TlAsTe2 (R3m), (11-20) surface, 6.2-Å-thick slab; optB88-vdW (remark: doubtful: it includes the strain energy of another functional's geometry); surface energy per unit area: 0.41 J m-2
FeCoRh2 (P4/mmm); r²SCAN; L* (CIELAB colour): 80; colour parameter a*: 2; CIELAB yellow-blue coordinate b*: -3; CIELAB chroma: 4
monolayer GeS on Au(110); r²SCAN+rVV10 with HSE06 band edges (remark: this method failed a lab check: a barrier's change between two contacts, against spectra); n-SBH: 1.013 eV; p-SBH: 1.387 eV
Ti2Zn5Ge (Pbam); r²SCAN; mass density: 7.03 g/cm3; E_compound − E_competing phases: -29 meV/atom; cohesion energy: 2.90 eV/atom; DOS at E_F: 0.38 per eV per atom
Ca3ScZr2As6 (C2/m); r²SCAN; atomic volume: 23.2 Å³ per atom
alpha-RuP4, calculated at 600 K; r²SCAN; a-axis lattice thermal conductivity: 9.6 W/m·K; phonon thermal conductivity along b: 9.1 W/m·K; lattice thermal conductivity along the c axis: 11 W/m·K
Sc/GaN(000-1) metal-semiconductor junction; r²SCAN; interfacial energy γ: -5.45 J m-2
Ca3MgO4 (P4/mmm); HSE; calculated VBM–CBM gap: 5.51 eV
FrCsPb2F6 (Fm-3m), -2.4% biaxial strain parallel to (111); PET-MAD-S 1.6 (machine-learned potential); wavenumber of the lowest-lying optical phonon at the Brillouin zone centre (negative if imaginary): -61.25 cm-1
Ga2SnO3 (P-1); r²SCAN+rVV10; atomic volume: 13.3 Å³ per atom
Li2Cu2HfS4 (C2/m); r²SCAN; mean Bader effective charge Q_B of Li: 0.91 e; mean Bader effective charge Q_B of Cu: 0.46 e; mean Bader effective charge Q_B of Hf: 2.20 e; mean Bader effective charge Q_B of S: -1.23 e
Cu2Nb2O7 (C2/m); MACE-MPA-0 (machine-learned potential) (remark: without LO-TO splitting); ω_max(Γ): 856 cm-1
CoAu2Sn4 (C2/m); BEEF-vdW (remark: doubtful: it includes the strain energy of another functional's geometry); E_f: -0.05 eV/atom
Pd2Zn2In (P4/mbm); r²SCAN; mean Bader basin volume V_Bader of Pd: 18.0 Å^3; mean Bader basin volume V_Bader of Zn: 12.0 Å^3; mean Bader basin volume V_Bader of In: 18.2 Å^3
SrCoTeO5 (C2/c); r²SCAN+U; maximum spin moment within an atomic sphere: 2.49 Bohr magnetons
TeSe2 (P1); r²SCAN+rVV10; in-plane electron effective mass: 0.40 m_0; electron effective mass m_n* (density of states): 0.89 m_0; effective density of states in the conduction band at 300 K: 2.1e+19 cm^-3; CB1–CB2 separation: 0.56 eV; hole effective mass m_h*: 0.84 m_0; hole effective mass parallel to the layers: 0.72 m_0
CoSc3O6 (R-3); HSE; calculated min. direct gap: 4.55 eV
AlPO4 (I-4), p-type transport; HSE06 + spin-orbit coupling (remark: The holes are so heavy that they may hop rather than move in bands, which the calculation assumes); thermopower at 900 K for a doping level of 1e+18 cm⁻³: 902 uV/K; thermopower at 900 K for a doping level of 1e+19 cm⁻³: 703 uV/K; thermopower at 900 K for a doping level of 1e+20 cm⁻³: 505 uV/K; thermopower at 900 K for a doping level of 1e+21 cm⁻³: 308 uV/K
C14H14B2CuN2O8S4 (P-1); HSE; calculated VBM–CBM gap: 2.11 eV
TiTaRe2Mo4 (R-3m); PET-MAD-S 1.6 (machine-learned potential); wavenumber of the lowest-lying optical phonon at the Brillouin zone centre (negative if imaginary): 102.2 cm-1
MgVF5 (C2/c); r²SCAN+U; E_f: -3.44 eV/atom
Sr2MnHfO6 (C2/m); r²SCAN+U shifted to the HSE06 gap; long-wavelength refractive index: 2.17; ε_∞: 4.70; refractive index at 589 nm: 2.25; static electronic birefringence: 0.007; birefringence at 589 nm: 0.008; V-number: 19
MnAl2I8 (C2/m); r²SCAN+U+rVV10; average electron effective mass: 0.92 m_0
TiVCr (Imma), fixed TiTaCr cell; HSEsol; calculated VBM–CBM gap: 0.00 eV
C7H8N2S (P2_1/c); r²SCAN+rVV10; m_h* (6° from a*): 9.4 m_0; hole effective mass along the b axis: 20 m_0; hole mass 6° off the c-axis: 31 m_0
AgGa2Sn (C2/c); r²SCAN; L* (CIELAB colour): 92; colour parameter a*: 0.00; CIELAB yellow-blue coordinate b*: 0.00; CIELAB chroma: 0.00
Cs2Au2VTe4 (C222); r²SCAN+rVV10; absolute local spin moment on V including SOC: 1.48 Bohr magnetons; total m_s (with SOC): 1.02 μB per formula unit
Ca2LaNi (Amm2); r²SCAN; electric field gradient (EFG) V_zz at lanthanum nuclei: -7.17 ×10²¹ V/m²; (V_xx − V_yy)/V_zz at the La site: 0.12; abs(C_Q) for La: 35.7 MHz; highest nuclear quadrupole resonance frequency of lanthanum: 7.65 MHz; electric field gradient (EFG) V_zz at nickel nuclei: -7.91 ×10²¹ V/m²; (V_xx − V_yy)/V_zz at the Ni site: 0.29
Ni(001) on LiGaO2(010) (β-NaFeO2 structure); r²SCAN+rVV10; film–substrate separation: 1.69 Å
Sr2NiPt3Ga4 (P-4m2); r²SCAN; abs(C_Q) for Ni: 7.43 MHz; highest nuclear quadrupole resonance frequency of nickel: 3.72 MHz
Ga0.8125Al0.1875N/Al0.75In0.25N interface, pseudomorphic on GaN(0001); HSE06 + spin-orbit coupling; calculated E_g(Ga0.8125Al0.1875N): 3.57 eV; calculated E_g(Al0.75In0.25N): 3.57 eV
Sc3OsO (Cmcm); r²SCAN; D(E_F): 0.69 per eV per atom